Formula & Symmetry & Method & Result \\
\hline
InPt$_{3}$Mg$_{2}$La$_{3}$ & Amm2 & r²SCAN & Fermi-level DOS including spin-orbit effects 0.70 per eV per atom \\
ordered Zr$_{0.5}$Ti$_{0.5}$Co & Fm$\bar{3}$m & r²SCAN & K$_{0}$ 142 GPa \\
Ca$_{4}$PNSe & Cmcm & r²SCAN & electron occupation of the 3p subshell per phosphorus atom 5.0; occupied P 3p band centre relative to the VBM -1.41 eV; electron occupation of the 2p subshell per nitrogen atom 4.9; occupied N 2p band centre relative to the VBM -1.48 eV; electron occupation of the 4p subshell per selenium atom 5.4; occupied Se 4p band centre relative to the VBM -3.36 eV \\
beta-TiAl$_{2}$O$_{5}$ & - & r²SCAN & ν of the most intense IR absorption 578 cm⁻¹; integrated intensity of the strongest infrared band 2299 km/mol per formula unit; volume-normalized sum of all IR mode intensities 106.65 km/mol per Å³; strength of the most intense infrared absorption line normalised to the summed strength of all lines 27 %; highest Γ-point phonon frequency without LO–TO splitting 896 cm⁻¹ \\